[PET-OMAD-S (machine-learned potential)] tetragonal NiCuAl2 (P4/mmm): lowest optical phonon at the zone centre (negative if imaginary) = 150.6 cm⁻¹
[GGA-PBEsol] GeSiC2 (R3m): lowest optical phonon at the zone centre (negative if imaginary) = 162.7 cm⁻¹, mean lattice thermal conductivity at 300 K = 181.7 W/(m K), lattice thermal conductivity across the c axis at 300 K = 212.9 W/(m K), mean lattice thermal conductivity at 300 K with a single isotope of each element = 234.5 W/(m K)
[GGA-PBEsol] L12 ScAl3: lowest optical phonon at the zone centre (negative if imaginary) = 240.9 cm⁻¹, electron-phonon coupling constant λ = 0.193, electrons' mean free path at 300 K = 22.16 nm
[PET-OMAD-S (machine-learned potential)] tetragonal TiWC (I-4m2): lowest optical phonon at the zone centre (negative if imaginary) = 114.5 cm⁻¹